DFT results

At the DFT-r2SCAN level, FO4PZr (space group C2/c, #15) (600 K) shows a lattice heat conductivity of 2.4 W/m·K, an isotopically pure lattice thermal conductivity of 2.4 W/m·K, a polycrystalline lattice thermal conductivity (100 nm grain size) of 2.1 W/m·K, a lattice thermal diffusivity (D_lat) of 0.90 mm²/s, a volumetric specific heat at constant volume of 2.62 MJ/(m³ K) and a heat-capacity-weighted mean anharmonic linewidth relative to frequency (%) of 5.2.
At the DFT-r2SCAN level, BaCuP2O7 (space group P-1) (at 300 K) shows a lattice heat conductivity of 2.1 W/m·K, an isotopically pure lattice thermal conductivity of 2.1 W/m·K, a polycrystalline lattice thermal conductivity (100 nm grain size) of 1.7 W/m·K, a lattice thermal diffusivity (D_lat) of 0.97 mm²/s, a volumetric specific heat at constant volume of 2.15 MJ/(m³ K) and a heat-capacity-weighted mean anharmonic linewidth relative to frequency (%) of 2.4.